{"compound": "AlScCO", "space_group": "No. 186", "system": "missing oxygen atom (V(O))", "method": "r²SCAN with HSE06 band edges", "remark": "further charges may be stable", "(+1/0) charge transition level above the VBM [eV]": 0.75, "(+1/0) charge transition level below the CBM [eV]": 1.43}
{"compound": "BeHgS₂", "space_group": "No. 33", "system": "hydrogen interstitial defect (Hᵢ)", "method": "DD-RSH-CAM", "(+1/-1) charge transition level above the VBM [eV]": 2.55, "(+1/-1) charge transition level below the CBM [eV]": 0.40}